First-principles data

According to DFT (r2SCAN), Zr2H (space group Pn-3m, cubic) has a formation energy per atom of -0.3 eV per atom.
At the DFT (r2SCAN) level, Au3KS2 (space group P63/mmc, hexagonal) shows a formation energy per atom of -0.4 eV per atom.
According to DFT (r2SCAN), SbO2F (space group Pnma, orthorhombic) has a formation energy per atom of -1.7 eV per atom.
At the DFT (r2SCAN) level, Ac2La4O6Te3 (space group I4/mmm, tetragonal) shows a formation energy per atom of -3.3 eV per atom.